First-principles data

Compound	Space group	Theory	Magnetic moment per formula unit [μB]
Hf2RhIr	Cmcm, no. 63	DFT (LDA)	0.00